We ran PBEsol on InAlPAs (P3m1) (+1.2% biaxial strain in the (0001) plane) and found that its lowest Γ-point phonon frequency excluding acoustic modes (imaginary reported as negative) is 59.34 1/cm, its mean phonon thermal conductivity κ_ph at a temperature of 300 K is 29.71 W m⁻¹ K⁻¹, its lattice thermal conductivity κ_⊥ (normal to c) at 300 K is 31.84 W m⁻¹ K⁻¹, its lattice thermal conductivity κ_L along c at 300 K is 25.44 W m⁻¹ K⁻¹ and its orientation-averaged phonon thermal conductivity at 300 K for isotopically pure material is 29.79 W m⁻¹ K⁻¹.
We ran r2SCAN+U on Ba2SrMnTc2O9 (R-3m) and found that its net magnetization is 0.00 μ_B/atom.
When Mg5Ni2O6(OH)2 (I4/mmm) is calculated with r2SCAN+U+rVV10, the mass density is 4.14 g cm⁻³ and the decomposition energy ΔE_d (compound minus competing phases) is 92 meV per atom.
When CsFeO2 (cesium iron oxide) (Cc) is calculated with r2SCAN+U+rVV10, the mass density is 5.04 g cm⁻³.